sX-LDA gives Ge3Si7 [Imm2, no. 44] (+1% uniaxial strain parallel to [010]) a calculated band-gap energy of 0.6 eV. Experimentally, Si0.7Ge0.3 (alloy, amorphous) has an optical gap of 1.5 eV (film, hydrogenated (a-SiGe:H), Tauc plot).
rev-vdW-DF2 gives Nb4S6TeSe [Pm, no. 6] a calculated band-gap energy of 0.0 eV.
HSE06 gives Sr4Hf3O10 [I4/mmm] a calculated band-gap energy of 5.3 eV.
vdW-DF-cx gives Lu3PBi2 [P-3m1, no. 164] ((0001) plane strained biaxially by -2.25%) a calculated band-gap energy of 0.0 eV.